CaNiIn2O5 (space group Pnma) by r2SCAN+U → largest local moment 1.70 μB, spontaneous magnetization 0.00 T, magnetic energy difference ΔE = E_other − EFM (lowest-energy other order) -1 meV per magnetic atom
ordered Sr0.5Ca0.5S (space group P6_3/mmc) by r2SCAN+rVV10 → convex hull distance ΔE_hull 63 meV atom⁻¹, cohesive energy Ec 5.00 eV atom⁻¹, crystallographic density Dx 3.19 g cm⁻³